Simulation summary

tetragonal Hf2Ti3Co2Pd13 in P4/mmm, No. 123; DFT (r2SCAN); density 11.27 g/cm^3; energy above the lowest-energy combination of other phases 59 meV atom⁻¹; atomization energy per atom 5.10 eV atom⁻¹; electronic density of states at the Fermi level N(EF) 0.18 per eV per atom
orthorhombic beryllium silicon nitride in Pna21, No. 33; SCAN; computed minimum vertical gap between the valence and conduction bands 5.97 eV
CoSn4 in P4/nbm, -0.5% biaxial strain in the (001) plane; HISS; volume per atom 22 Å³ per atom
tetragonal MgVPd2 in P4/mmm, No. 123; DFT (r2SCAN); net magnetization 0.0 μ_B/atom
orthorhombic K2CdHBr5 in Cmc21, No. 36; r²SCAN+rVV10; formation energy per atom -1.3 eV atom⁻¹
PtS2 in R-3m, electrons; HSE06+SOC; S at carrier concentration 1e+18 cm⁻³ and T = 300 K -617 uV/K; S at carrier concentration 1e+19 cm⁻³ and T = 300 K -419 uV/K; S at carrier concentration 1e+20 cm⁻³ and T = 300 K -228 uV/K; S at carrier concentration 1e+21 cm⁻³ and T = 300 K -83 uV/K
tetragonal ZnBeTe2 in I-42d, No. 122; r²SCAN and r²SCAN+rVV10; ε∞ 7.39; ε_ion 1.98; index of refraction (n) 2.72; optical anisotropy Δn 0.029; reflectance in the transparent region below the gap 0.214; αe 16.3 Å³ per formula unit
orthorhombic Sr2OSe in Pmmn, No. 59; DFT (r2SCAN); κ_lat along the a axis at 300 K from the phonon Boltzmann equation in r2SCAN 3.62 W/m·K; κL along b at 300 K (r2SCAN, phonon BTE) 4.44 W/m·K; κL along c at 300 K (r2SCAN-BTE) 3.03 W/m·K; phonon mean-free-path at a normalised accumulated thermal conductivity of 0.5 at 300 K (Peierls–Boltzmann equation, r²SCAN) 15.3 nm; isotopically pure average lattice thermal conductivity at 300 K (r2SCAN, BTE) 3.75 W/m·K; four-phonon scattering rate of heat-carrying phonons normalized to their total rate at 300 K (Boltzmann equation, r2SCAN functional) 13.5 %
rhombohedral Tl6SnCl8 in R-3, No. 148; r²SCAN+rVV10 shifted to the HSE06 gap; E_onset (direct absorption, α = 1/μm) 3.61 eV; computed absorption onset energy minus bandgap 0.07 eV; E_onset (direct absorption, α = 10/μm) 3.67 eV; α_dir(589 nm) 0.00 per μm; ideal solar cell efficiency for a 0.5 μm thick absorber with direct absorption only 0.8 %
Sc2Mn3Si in P63/mmc; DFT (r2SCAN); elastic shear modulus 71.3 GPa; elastic modulus 164 GPa; Poisson ratio 0.15; density 4.86 g/cm^3; B 78.1 GPa; universal anisotropic index 0.01
monoclinic Y2NiPt in P21/m, No. 11; DFT (r2SCAN); volume-normalised absorption cross-section of a small spherical particle in water over 400–700 nm 18 μm²/μm³; volume-normalised absorption cross-section of a small spherical particle in water over 700–1350 nm 5.5 μm²/μm³
cubic Fe7Ir in Im-3m, No. 229; r²SCAN+SOC; spin magnetization 2.36 T
rhombohedral Bi2Te2S in R-3m, No. 166; r²SCAN+D3; computed smallest direct bandgap minus fundamental bandgap of an isolated layer 0.29 eV; ionisation energy of a free-standing layer 5.65 eV; vacuum-level shift from one side of a freestanding layer to the other 0.00 eV; computed ΔEg (free-standing 1L − bulk) 0.60 eV; net magnetic moment per unit area of a freestanding monolayer 0 μB per nm²
hexagonal V3GeN2 in P63/mmc, No. 194; DFT (PBEsol); electronic density of states near the Fermi level (within about 0.4 eV) 0.855 states/eV per atom
tetragonal FeNi8 in I4/mmm, No. 139; DFT (r2SCAN); formation energy per atom -0.1 eV atom⁻¹
rhombohedral Sc4Ni3Au in R-3m, No. 166; DFT (r2SCAN); bare conduction-electron plasma energy Ep 5.73 eV; lowest unscreened intraband plasma energy over electric-field directions 5.66 eV; energy of the lowest plasmon mode 12.80 eV; −ε1/ε2 at 633 nm 0.10; αs (opaque sample) 40 %; visible light transmittance of a 10 nm film 48 %
HgZnSe2 in Pnma; r²SCAN+rVV10; energy above hull (E_hull) 148 meV atom⁻¹; atomization energy per atom 2.35 eV atom⁻¹; density 5.95 g/cm^3; ΔHf (incl. SOC) -0.397 eV atom⁻¹
amorphous Co0.61W0.05B0.34 alloy; DFT (r2SCAN) (remark: a learned potential made the glass); harmonic specific heat at 100 K 0.191 J/(g K); harmonic specific heat at 150 K 0.282 J/(g K); harmonic specific heat at 200 K 0.344 J/(g K); harmonic specific heat at 250 K 0.386 J/(g K); harmonic specific heat at 300 K 0.416 J/(g K); harmonic specific heat at 400 K 0.451 J/(g K)
Rh2FeIn in Fm-3m; DFT (r2SCAN); spontaneous magnetization 0.88 T; degree of spin polarisation at the Fermi energy -62 %
cubic ordered Zr0.5Ti0.5Fe2 in F-43m, No. 216; AM05 (remark: doubtful); electronic density of states near the Fermi level (within about 0.2 eV) 1.066 states/eV per atom; spin polarisation in the vicinity of the Fermi level -14.35 %; maximum spin magnetic moment on a single atom 1.680 μ_B
monoclinic Ca2CdTeO6 in P21/c, No. 14; DFT (r2SCAN); formation energy per atom -2.2 eV atom⁻¹
post-perovskite CaPtO3, (011) facet; r²SCAN+rVV10; surface energy σ 1.8 J m-2
amorphous Hf55Ba39La6 oxide; r²SCAN+rVV10 (remark: a learned potential made the glass); high-frequency dielectric constant ε∞ 3.78; zero-frequency dielectric constant 16.4
orthorhombic BaCaMgAsP in Cmc21, No. 36; r²SCAN+rVV10; computed Eg (nonpolar reference) 0.23 eV
trigonal hafnium disulfide (0001) deposited on tetragonal silver aluminum sulfide (110); r²SCAN+rVV10 with HSE06 band edges; valence band offset ΔEv (positive if lower in AgAlS2) 0.0142 eV; conduction band offset ΔEc (positive if lower in AgAlS2) -1.33 eV
β-zinc tetraborate, (100) facet, O termination above B, from the bulk band edges; DFT (r2SCAN); surface electron affinity (EA) 3.5 eV
monoclinic Cu2ZnSiSe3S in Cm, No. 8, (110) facet, half a plane of Zn termination above Se, from the bulk band edges; hybrid DFT (HSE06); surface electron affinity (EA) 3.8 eV
Ca3IrO6 in P21/c, at 600 K; DFT (r2SCAN); lattice thermal conductivity (kL) 1.8 W/m·K; lattice thermal conductivity without isotope scattering 1.8 W/m·K; phonon thermal conductivity κph in grains of size 100 nm 1.6 W/m·K; lattice component of thermal diffusivity 0.58 mm²/s; volumetric heat capacity at constant volume 3.04 MJ/(m³ K); anharmonic phonon linewidth as a percentage of phonon frequency (weighted by heat capacity) 7.8
bilayer with indium monoselenide on top of WSi2N4; r²SCAN+rVV10 with HSE06 band edges; conduction band offset ΔEc (positive if lower in WSi2N4) -1.091 eV
rhombohedral Sc4RhPd2 in R-3m, No. 166; DFT (r2SCAN); bare conduction-electron plasma energy Ep 3.54 eV; lowest unscreened intraband plasma energy over electric-field directions 3.33 eV; energy of the lowest plasmon mode 11.48 eV; −ε1/ε2 at 633 nm 0.22; αs (opaque sample) 45 %; visible light transmittance of a 10 nm film 38 %
NaCu2UCl8 in P-1; r²SCAN+U; hole mass along an axis tilted 9° from [1−11] 11 m_e; hole mass along an axis tilted 18° from [111] 22 m_e
Cu2AgAsSeS3 in Cm; MACE-MPA-0 (machine-learned potential); incompressibility 55 GPa